Computed values

At the r2SCAN meta-GGA level, orthorhombic Pt₂HfGe [Cmcm] shows a colour parameter L* of 76, an a* of -2, a CIELAB yellow-blue coordinate b* of 0.00 and a metric chroma C*ab of 2.

According to r2SCAN meta-GGA, hexagonal Hf₃Rh₂CuZn₃ [P-62m] has a colour parameter L* of 77, an a* of 1, a CIELAB yellow-blue coordinate b* of -1 and a metric chroma C*ab of 2.

At the r2SCAN meta-GGA level, SrCu4AsP2 [P4/mmm] shows a colour parameter L* of 66, an a* of 0.00, a CIELAB yellow-blue coordinate b* of -8 and a metric chroma C*ab of 8.

At the r2SCAN meta-GGA level, monoclinic Sc₄As₂PS [P2/m] shows a colour parameter L* of 67, an a* of -2, a CIELAB yellow-blue coordinate b* of -1 and a metric chroma C*ab of 2.

According to r2SCAN meta-GGA, orthorhombic Zr₃ZnAl [Cmcm] has a colour parameter L* of 82, an a* of -3, a CIELAB yellow-blue coordinate b* of 2 and a metric chroma C*ab of 3.

According to r2SCAN meta-GGA, hexagonal Ag₅Zn [P-62m] has a colour parameter L* of 97, an a* of -1, a CIELAB yellow-blue coordinate b* of 2 and a metric chroma C*ab of 2.

According to r2SCAN+rVV10, monoclinic Sb₃Se₄ [C2/m] has a colour parameter L* of 78, an a* of 1, a CIELAB yellow-blue coordinate b* of -4 and a metric chroma C*ab of 4.

According to r2SCAN meta-GGA, V6PdGa [Pm-3] has a colour parameter L* of 83, an a* of 0.00, a CIELAB yellow-blue coordinate b* of 4 and a metric chroma C*ab of 4.

At the r2SCAN meta-GGA level, tetragonal Sr₂ScPd₄Ge₃ [P-4m2] shows a colour parameter L* of 75, an a* of 5, a CIELAB yellow-blue coordinate b* of 1 and a metric chroma C*ab of 5.

According to r2SCAN meta-GGA, monoclinic BaAgGa [C2/m] has a colour parameter L* of 75, an a* of 2, a CIELAB yellow-blue coordinate b* of 1 and a metric chroma C*ab of 2.

According to r2SCAN meta-GGA, cubic MgNi₂Zn [Fm-3m] has a colour parameter L* of 81, an a* of -3, a CIELAB yellow-blue coordinate b* of 20 and a metric chroma C*ab of 20.

At the r2SCAN+rVV10 level, rhombohedral La₈Ir₃PTe₄ [R-3m] shows a colour parameter L* of 69, an a* of -2, a CIELAB yellow-blue coordinate b* of -7 and a metric chroma C*ab of 7.